1. CuMn2AlO6 in P-1: r²SCAN+U volume of the conventional unit cell (Z = 2) 216.2 Å³